Computed values

Within r2SCAN+rVV10, LiGa3As2Se2 (space group P-4m2) is found to have a unit cell volume of 181.4 Å³, a number of atoms in the cell of 8 and a volume per atom of 22.68 Å³.
SrRuO3 (strontium ruthenium oxide) (space group P21/m) was studied in MACE-MPA-0 (machine-learned potential), where its volume of the unit cell (10 atoms) equals 135.6 Å³ and its volume per atom equals 13.56 Å³.
Cu2Ta3 intermetallic (space group P-3m1) was studied in EAM (force field), where its cell volume V (5 atoms) equals 81.20 Å³.
Within PBE+SOC, Ge1 O6 Si2 (space group C2) is found to have a unit cell volume (18 atoms) of 245.3 Å³.